Simulation summary

rhombohedral sodium manganese chloride Na2Mn3Cl8 in R-3m, rhombohedral / r²SCAN+rVV10 / D_calc: 2.70 g cm⁻³ / decomposition energy (negative if stable): 0 meV atom⁻¹ / cohesion energy: 3.59 eV per atom
trigonal ordered Ga0.5Al0.5N in P3m1, trigonal / PBEsol / D_calc: 4.743 g cm⁻³ / mean nearest-neighbour distance: 1.911 Å / lattice parameter a: 3.147 Å / lattice constant c: 10.18 Å / average distance from the Ga site to its 4 nearest neighbors: 1.938 Å
PdPtZn2 in P4/mmm / r2SCAN / D_calc: 12.79 g cm⁻³ / decomposition energy (negative if stable): -2 meV atom⁻¹ / cohesion energy: 3.80 eV per atom / density of states at the Fermi energy: 0.21 per eV per atom
antifluorite Li2Te in Fm-3m, cubic / r²SCAN+rVV10 / B0: 28 GPa
trigonal C2SiZr in P3m1, trigonal, -1% biaxial strain parallel to (0001) / PBEsol / lowest zone-center optical phonon frequency (negative if imaginary): -26.69 1/cm
o-O5P2 in Fdd2, orthorhombic / PBE / D_calc: 2.45 g cm⁻³ / decomposition energy (negative if stable): -198 meV atom⁻¹ / cohesion energy: 5.15 eV per atom; vs lab value: density 2900 kg/m³ (three-dimensional framework form); P4O10 (phase not stated): cohesive energy 6734.3 kJ/mol, or 4.9855 eV per atom (298 K)
WC-type NNb, -2% biaxial strain parallel to (11-20) / PBEsol / lowest zone-center optical phonon frequency (negative if imaginary): 548.4 1/cm
tetragonal BLi2N2Na in I4/mmm, tetragonal / r2SCAN / net magnetic moment μ: 0.00 Bohr magnetons per atom
MgHfN2 in I41/amd / r²SCAN+rVV10 / ΔHf: -1.74 eV per atom
monoclinic mercury tantalum oxide HgTaO3 in C2/m, monoclinic / r2SCAN / average electron effective mass: 1.45 m_e
tetragonal AlBGa2N4 in P-42m, tetragonal, +0.75% biaxial strain parallel to (001) / PBEsol / lattice parameter a: 4.285 Å / lattice constant c: 4.208 Å / D_calc: 5.014 g cm⁻³ / mean nearest-neighbour distance: 1.746 Å / min. Al–1NN distance: 1.893 Å / longest Al–X distance (X = first-shell neighbor): 1.893 Å
monoclinic Pd2Pt2In intermetallic in C2/m, monoclinic / r2SCAN / net magnetic moment μ: 0.00 Bohr magnetons per atom
cubic NbZn2 intermetallic in Fd-3m, cubic / PBEsol (remark: without LO-TO splitting) / ω_max(Γ): 337 1/cm
hexagonal scandium platinum silicide Sc5Pt9Si7 in P-6, hexagonal / r2SCAN / B0: 177 GPa
hexagonal potassium antimonide K3Sb in P6_3/mmc, hexagonal / HSE06@PBE / calculated Eg (direct): 1.006 eV; vs lab value: band gap 1.1 eV (hexagonal, n-type photocathode)
tetragonal copper gallium sulfide Cu9Ga13S24 in P-4, tetragonal / HSE06+D3 / calculated Eg (direct): 2.36 eV / D_calc: 4.28 g cm⁻³ / decomposition energy (negative if stable): 30 meV atom⁻¹
cubic calcium hafnium tantalum oxide Ca3Hf2Ta2O12 in Pn-3, cubic / r2SCAN / volume: 13.1 Å³/atom
cubic Zr3Sn intermetallic in Pm-3m, cubic / r2SCAN / D_calc: 7.31 g cm⁻³ / decomposition energy (negative if stable): 30 meV atom⁻¹ / cohesion energy: 5.48 eV per atom / density of states at the Fermi energy: 0.98 per eV per atom
α-O3TeTl2 / HSE06 / calculated electronic band gap: 2.48 eV
Sc2CdC in P63/mmc / r2SCAN / maximum local moment m_max: 0.10 Bohr magnetons / μ0M: 0.11 T / abs(P(EF)): 14 % / E(lowest non-FM order) − E(FM): 12 meV per magnetic atom
rhombohedral rubidium neodymium sulfide RbNdS2 in R-3m, rhombohedral / r²SCAN+rVV10 / −ΔE_rxn for O2 uptake: 4.99 eV per molecule / O2 mass uptake (step 1): 10.9 %
orthorhombic antiperovskite Ca3GeO in Pnma, orthorhombic / HSE06 / ΔHf: -1.60 eV per atom
Hf4CN2 in I4/mmm / PBEsol / lowest zone-center optical phonon frequency (negative if imaginary): 128.7 1/cm
trigonal magnesium scandium telluride MgScTe2 in P-3m1, trigonal / r2SCAN / volume: 26.0 Å³/atom